{"formula": "Y2Mo0.25Ti1.75O7", "sg": "Fd-3m", "case": "disordered solid solution", "xc": "r2SCAN+U", "alloy formation energy relative to the end members [meV/atom]": 2.3, "enthalpic interaction parameter [eV per shared site]": 0.118, "spin magnetisation per atom [μ_B/atom]": 0.05, "calculated density [g/cm³]": 5.08, "relative volume deviation from Vegard's law [%]": 0.0}
{"formula": "CmPd3", "sg": "Pm-3m", "case": "+3% uniaxial strain along [110], other dimensions held", "xc": "DFT (PBEsol)", "density of states N(E) averaged over approximately E_F ± 0.4 eV [states/eV per atom]": 0.605, "max. atomic spin moment m_s [Bohr magnetons]": 6.623, "strain energy [meV/atom]": 10.15, "longitudinal stress in uniaxial tension (+) or compression (−) [GPa]": 6.050}
{"formula": "Pd5Ti3", "sg": "Ibam", "xc": "r2SCAN meta-GGA", "reflectance dip wavelength [nm]": 670, "R at the reflectance dip [%]": 51}
{"formula": "ordered Ge0.4Sn0.6", "sg": "R3m", "case": "biaxial ε_∥ = +4.5%, (0001) plane", "xc": "GFN1-xTB (tight binding)", "lowest optical-branch frequency at the BZ center (negative for an imaginary mode) [1/cm]": 21.27}
{"formula": "BeCd3Te4", "sg": "P-43m", "xc": "r2SCAN meta-GGA", "r2SCAN electron-phonon coupling constant λ at a doping of 0.1 holes per atom": 0.39, "logarithmic average phonon frequency ω_log at 0.1 holes per atom in r2SCAN [meV]": 8.3, "anisotropic T_c at a doping of 0.1 holes per atom (r2SCAN) [K]": 0.3, "r2SCAN T_c for p-type doping of 0.1 holes per atom [K]": 0.3}
{"formula": "KYTeSe", "sg": "R3m", "xc": "r2SCAN+rVV10", "in-plane electron effective mass m*_ab [m_e]": 0.46, "m_e*[001] [m_e]": 0.76}
{"formula": "CsGaHfSi9Te2Ti4Zr", "sg": "Pmmm", "xc": "r2SCAN+rVV10", "shear modulus of elasticity [GPa]": 74, "Young's modulus (Y) [GPa]": 178}
{"formula": "Ca2HfS4", "sg": "I4/mmm", "xc": "DFT (PBEsol)", "lowest optical-branch frequency at the BZ center (negative for an imaginary mode) [1/cm]": -108.4}
{"formula": "CaAl2Si3O10", "sg": "Cc", "xc": "r2SCAN meta-GGA", "bulk modulus B [GPa]": 43}
{"formula": "AlGa3Mg2Pt4", "sg": "C2", "xc": "r2SCAN meta-GGA", "calculated density [g/cm³]": 10.61, "avg. NN distance r_NN [Å]": 2.581, "lattice parameter a [Å]": 8.104, "b [Å]": 19.18, "lattice constant c [Å]": 5.899, "β angle of the conventional unit cell [deg]": 133.4}
{"formula": "K3Ti2Br9", "sg": "P21", "xc": "r2SCAN+U+rVV10", "remark": "elastically unstable", "calculated density [g/cm³]": 3.59}
{"formula": "Ag2In", "sg": "C2/c", "xc": "DFT (PBEsol)", "formation energy [eV/atom]": -0.06}